HSE06 run on Cd3In3P3Se2S (#8) (remark: without LO-TO splitting) finished: highest optical phonon frequency at Γ = 345 cm^-1
r2SCAN run on SrZr(BO3)2 (R-3) finished: high-frequency edge of the phonon DOS = 1395 cm^-1, ω_LO,max at Γ = 1395 cm^-1, average phonon wavenumber = 504 cm^-1, Θ_D from the first moment of the phonon DOS = 967 K, width of the widest forbidden frequency range between phonon bands = 228 cm^-1, zero-point energy (ZPE) = 93.8 meV/atom
r²SCAN+U run on Mn2FeTaO6 (#146) finished: enthalpy of formation = -2.37 eV per atom
r²SCAN+rVV10 run on Tl2IrBr2Cl4 (#12) finished: d_NN(Ir–Cl) = 2.32 Å, d_NN(Ir–Br) = 2.46 Å, d_NN(Tl–Cl) = 3.35 Å
r²SCAN+rVV10 run on melt-quenched amorphous In–Sn–O (21.8 at.% In, 15.2 at.% Sn and 63 at.% O) (remark: a learned potential made the glass; this method failed its lab check; its conductivities tend to be low) finished: AF thermal conductivity at 600 K = 0.903 W/mK
r²SCAN with spin–orbit coupling run on KNaSe (#62), hole-type charge carriers finished: (PF/τ)_max (300 K) = 7.4 ×10¹⁰ W/(m K² s), (PF/τ)_max (600 K) = 14 ×10¹⁰ W/(m K² s), (PF/τ)_max (900 K) = 18 ×10¹⁰ W/(m K² s)
r2SCAN run on SrGaBS4 (#125) finished: mass density = 3.098 g/cm^3, mean nearest-neighbour distance = 2.173 Å, unit-cell parameter a = 7.425 Å, lattice parameter c = 5.763 Å, B-site bond length averaged over the 4 nearest neighbours = 1.971 Å
r2SCAN run on Sr2PdAu3Sn4 (#115) finished: position of the reflectivity dip = 460 nm, reflectivity at the dip = 44 %
r2SCAN run on Sr4MgSi2N6 (#70), calculated at 300 K finished: v_median of heat carriers along the axis of largest κ = 3.0 km s⁻¹, median τ of heat-carrying phonons along the κ_max direction = 1.1 ps
r²SCAN+U+rVV10 run on Cr2O5 (Pmmn) finished: electric field gradient V_zz at Cr = 10.7 ×10²¹ V/m², Cr-site field-gradient asymmetry parameter = 0.50, abs(C_Q) for Cr = 38.8 MHz, highest pure quadrupole resonance frequency of chromium = 20.2 MHz
r2SCAN run on Sc3MgSi (#63) (remark: the magnetic order is undecided) finished: net magnetization = 0.30 μB/atom
r²SCAN with HSE06 band edges run on orthorhombic calcium metagermanate perovskite, O vacancy defect (v_O), Wyckoff position 8d at (0.21, 0.54, 0.71) finished: double donor level (2+/1+) above E_v = 3.06 eV, double donor level (2+/1+) below E_c = 0.83 eV, donor level (1+/0) above E_v = 3.07 eV, donor ionization energy (1+/0) = 0.81 eV
r²SCAN+U run on Na5Fe2(CO3)2(PO4)2 (#6) finished: electron density-of-states effective mass = 25 m_0, N_C (300 K) = 3.1e+21 cm^-3, splitting between the lowest CB and the next like-spin CB = 0.05 eV, hole mass = 16 m_0, effective hole mass for density of states calculations = 11 m_0, N_v at 300 K = 8.5e+20 cm^-3
PBEsol run on SrPdZn4 (#187) finished: lowest optical-branch frequency at the BZ center (negative for an imaginary mode) = 82.18 cm^-1
r²SCAN+U+rVV10 run on MnAl2I2Br6 (#12) finished: formation energy relative to the convex hull = 21 meV/atom, mass density = 3.76 g/cm^3, SOC-corrected formation energy = -1.108 eV per atom
r²SCAN+D3(BJ)-ATM run on Ba3ScSn2O9 (#164), Sn-site Ti (Ti_Sn), 1-in-6 replacement finished: D(E) averaged from about 0.4 eV below to about 0.4 eV above E_F = 0.531 states/eV per atom, near-E_F spin polarization = -37.51 %, M_tot per cell = 2.918 μB, largest on-site spin moment = 0.162 μB
r2SCAN run on KMgBr2Cl (P21/m) finished: 1D RMS atomic displacement (Br, 0 K) = 5.0 pm, 1D RMS atomic displacement (Br, 300 K) = 13.4 pm
r2SCAN run on BaSrMgSi2O7 (#4) (remark: signs depend on the cell's orientation) finished: ionic part of the EO coefficient r43 = -0.38 pm/V, ionic part of the EO coefficient r32 = -0.22 pm/V, ionic part of the EO coefficient r63 = 0.25 pm/V, ionic part of the EO coefficient r52 = 0.24 pm/V, ionic part of the EO coefficient r41 = 0.12 pm/V, ionic part of the EO coefficient r22 = -0.01 pm/V
r2SCAN run on Zn2GeO3 (R3c) finished: mass density = 4.29 g/cm^3, ΔE vs. competing phases = 125 meV/atom, cohesive energy E_c = 4.00 eV per atom
r2SCAN run on Y3Ga8Al3 (#71) finished: CIE L* = 85, color coordinate a* = 1, CIE 1976 b* coordinate = 0.00, chroma (C*_ab) = 1
r2SCAN run on a-CoHfBP (atomic ratio Co:Hf:B:P = 56:12:22:10) (remark: a learned potential made the glass) finished: ρ = 9.245 g/cm^3, formation energy = -0.254 eV per atom
HSE06, as a correction to r²SCAN+rVV10 run on CsBe2Al2SbTe4 (#113), (001) surface plane finished: surface ionization energy (HSE06) = 1.35 eV, electron affinity χ of the lowest-energy surface calculated with HSE06 = -0.65 eV
PET-OMAD-S (machine-learned potential) run on Ti6HfAl (#187), superlattice with 1/1 periodicity finished: atomic volume = 17.1 Å³/atom
HSE06+BSE run on RaSrO4 (C2/m), at 12 GPa finished: E_B of the lowest-lying direct exciton = 1.504 eV, n_BSE(589 nm) = 1.896